First-principles data

Calculations on a Cu-on-Sr antisite defect (Cu(Sr)) in SrCu2GeSe4 (Ama2) with r²SCAN with HSE06 band edges yield a trap level Et − Ev (0/-1) of 0.09 eV and a trap depth Ec − Et (0/-1) of 1.61 eV.
With r²SCAN with HSE06 band edges, we obtain for a NbZn3 contact to c-BN(001) (remark: this method failed its lab check) a ΦBn of 3.21 eV and a ΦBp of 2.57 eV.
With r²SCAN+U, we obtain for ScVO3 (R-3) an average vibrational frequency of the scandium atoms of 285 cm^-1, an average vibrational frequency of the vanadium atoms of 284 cm^-1 and an average vibrational frequency of the oxygen atoms of 422 cm^-1.
Calculations on BaGa2PaBr8 (P2/m) with r²SCAN+rVV10 yield a site-resolved magnetic moment (Pa) of 0.96 μB.